First-principles data

With r2SCAN, we obtain for SrPtIrO6 (space group P312, No. 149) an EFG tensor eigenvalue Vzz for Sr of -4.73 ×10²¹ V/m², a Sr-site field-gradient asymmetry parameter of 0.00, a Sr NQCC (absolute value) of 34.9 MHz, a frequency of the uppermost Sr NQR line of 5.82 MHz, an EFG tensor eigenvalue Vzz for O of -8.19 ×10²¹ V/m² and an O-site field-gradient asymmetry parameter of 0.92. Calculations on BaZnAs2 (space group Cmcm, No. 63) with r²SCAN+rVV10 yield an EFG tensor eigenvalue Vzz for Ba of 3.79 ×10²¹ V/m², a Ba-site field-gradient asymmetry parameter of 0.07, a Ba NQCC (absolute value) of 21.6 MHz, a frequency of the uppermost Ba NQR line of 10.8 MHz, an EFG tensor eigenvalue Vzz for Zn of -0.32 ×10²¹ V/m² and a Zn-site field-gradient asymmetry parameter of 0.78.